Calculations on CoIr2Ge4 (C2/m) with DFT (r2SCAN) (remark: another spin order may be lower) yield a net magnetic moment of 0.60 μB per formula unit.
With DFT (LDA), we obtain for ScIn (P4/mmm) a net magnetic moment of 0.00 μB per formula unit.